Formula; Functional; Remark; Density [g/cm³]; Young's modulus [GPa]; Mean coordination of the cations; Mean bond length [Å]; Formation energy [eV/atom]
HfO2–Ta2O5 glass (71 mol% HfO2, 29 mol% Ta2O5); r²SCAN+rVV10; a learned potential made the glass; 8.647; 119; 6.16; 2.049; -3.38